First-principles data

compound; symmetry; system; method; remark; result
GaN4Zr3; Pm-3m, cubic; -; r²SCAN; -; theoretical band gap 0.0 eV
C12H11N3O4; P21; -; r²SCAN; -; r2SCAN gap without the coupling 1.92 eV
C14H12N2O2; Pc, monoclinic; -; r2SCAN+rVV10; -; elastic constant (C46) 1.5 GPa
GePtSn2Sr; I4mm, tetragonal; -; r²SCAN; -; mean interband ε2 from 800 to 2500 nm 36
Cu2SiSr; Pmmn, orthorhombic; -; HSE06; -; theoretical band gap 0.0 eV
Al3Si2Sr3; Cmcm, orthorhombic; -; r²SCAN; metallic, and in good metals electrons carry most of the heat; "bulk over shear modulus 1.37; longitudinal sound speed 5.48 km/s; transverse sound speed 3.33 km/s; mean sound speed 3.68 km/s; Debye temperature 366 K; minimum lattice thermal conductivity 0.75 W/(m K)"
CaNi6Si4; P-6m2; -; r²SCAN; -; "permittivity at 633 nm (ε1) 1.2; permittivity at 633 nm (ε2) 18"
K5PS; P4/mmm, tetragonal; -; r²SCAN; -; electron effective mass 0.26 electron masses
AgBiTe2; R-3m, rhombohedral; -; HSE06 + SOC; -; "undoped conductivity over relaxation time (300 K) 0.28 ×10¹⁸ per Ω m s; undoped conductivity over relaxation time (600 K) 4.3 ×10¹⁸ per Ω m s; undoped conductivity over relaxation time (900 K) 14 ×10¹⁸ per Ω m s"
Lu2Co3Al; R-3m; (11-23) surface; r²SCAN; -; surface energy 1.7 J/m²
Cu2F8Ni; C2, monoclinic; -; r2SCAN+U; -; formation energy -1.8 eV per atom
Al2P2Sr; P63/mmc, hexagonal; at 300 K; r²SCAN; -; "lattice thermal conductivity 12 W/(m K); isotopically pure lattice thermal conductivity 12 W/(m K); lattice thermal conductivity in 100 nm grains 6.6 W/(m K); lattice thermal diffusivity 7.2 mm²/s; isochoric heat capacity 1.60 MJ/(m³ K); heat capacity weighted anharmonic linewidth percent of frequency 0.82"
Al3Hf3PtSi2; P-62m, hexagonal; -; r²SCAN; -; "permittivity at 633 nm (ε1) 6.4; permittivity at 633 nm (ε2) 25"
NiS6Ti3; R-3, rhombohedral; -; r²SCAN; -; "resistivity times mean free path along worst axis 44.4 ×10⁻¹⁶ Ω m²; spin polarisation of current -30 %"
Hf2InP; R3m; -; r²SCAN; -; volume 21 Å³ per atom
PtSSc2; Cmcm, orthorhombic; -; r²SCAN; -; "permittivity at 633 nm (ε1) 5.1; permittivity at 633 nm (ε2) 8.6"